DFT results

formula & space group & method & result \\
\hline
Bi$_{3}$Ba$_{4}$SbO$_{10}$ & No. 1 & PBEsol & unit-cell volume 326.1 Å³; number of atoms in the cell 18 \\
RuZr$_{6}$Te$_{2}$ & No. 189 & AM05 & unit-cell volume (9 atoms) 188.6 Å³ \\
rhombohedral nickel(III) fluoride & No. 167 & optPBE-vdW & unit-cell volume (hexagonal axes) 262.3 Å³; number of atoms in the cell 24; volume per atom 10.93 Å³ \\
Cd$_{2}$MgS$_{2}$Se & No. 44 & PBEsol+D3(BJ) & unit-cell volume 292.5 Å³; number of atoms in the cell 12 \\
InCdNaCl$_{6}$ & No. 149 & PBEsol & unit-cell volume 230.4 Å³; number of atoms in the cell 9 \\
Pb$_{6}$BP$_{5}$O$_{20}$ & No. 81 & r2SCAN & unit-cell volume 468.8 Å³; number of formula units Z 1 \\
anticotunnite dilithium sulfide & - & r2SCAN & unit-cell volume 172.8 Å³; number of formula units Z 4; volume per atom 14.40 Å³ \\
W$_{3}$Ta & No. 221 & PET-OMAD-S (machine-learned potential) & unit-cell volume (Z = 1) 66.02 Å³ \\
In$_{2}$RuLi & No. 225 & WC & unit-cell volume (16 atoms) 266.8 Å³ \\
In$_{4}$K$_{4}$As$_{3}$P & No. 1 & MACE-MPA-0 (machine-learned potential) & unit-cell volume (12 atoms) 378.9 Å³; volume per atom 31.57 Å³ \\
Bi$_{5}$Ga$_{2}$In$_{3}$ & No. 160 & PET-OMAD-S (machine-learned potential) & unit-cell volume (hexagonal axes) 1062 Å³; number of formula units Z 3 \\
In$_{2}$Co$_{4}$Y$_{2}$La & No. 12 & PBEsol & unit-cell volume 344.7 Å³; number of formula units Z 2 \\
MgZrO3 & Imma & rigid-ion Morse (force field) & unit-cell volume (Z = 4) 239.9 Å³; volume per atom 12.00 Å³ \\
WZr$_{3}$SSe$_{7}$ & No. 6 & r2SCAN+rVV10 & unit-cell volume (Z = 1) 286.5 Å³; volume per atom 23.88 Å³ \\
pentasilver orthoperiodate (Ag$_{5}$IO$_{6}$) & No. 167 & r2SCAN0 & unit-cell volume (hexagonal axes, 72 atoms) 972.7 Å³ \\
PdTe$_{2}$Se & No. 2 & r2SCAN+rVV10 & unit-cell volume (Z = 2) 220.6 Å³ \\
InScLi$_{2}$ & No. 225 & PBE & unit-cell volume 291.2 Å³; number of atoms in the cell 16 \\
tetragonal Nb$_{5}$Ge$_{3}$ & - & r2SCAN & unit-cell volume 537.6 Å³; number of atoms in the cell 32 \\
HfZrSe3Te & Pm & PBE+D3(BJ) & unit-cell volume 153.2 Å³; number of atoms in the cell 6 \\
Ga$_{2}$MgLi & No. 10 & MACE-MPA-0 (machine-learned potential) & unit-cell volume 210.2 Å³; number of formula units Z 3 \\
calcium diazide (Ca(N$_{3}$)$_{2}$) & No. 70 & r2SCANh & unit-cell volume (Z = 8) 735.3 Å³ \\
CoMnB$_{2}$ & No. 26 & r2SCAN & unit-cell volume (Z = 2) 64.16 Å³ \\
CaNaP & No. 189 & r2SCAN+rVV10 & unit-cell volume (9 atoms) 201.6 Å³ \\
NiPtGeSi & No. 26 & SevenNet-0 (machine-learned potential) & unit-cell volume 115.9 Å³; number of atoms in the cell 8 \\